Q: What does hybrid DFT (HSE06) give for rhombohedral BeCO3 (R-3c)?
A: The electronic dielectric constant is 3.16, the min ω_opt(Γ) is -252 cm^-1 and the highest Γ-point phonon frequency including LO–TO splitting is 1679 cm^-1.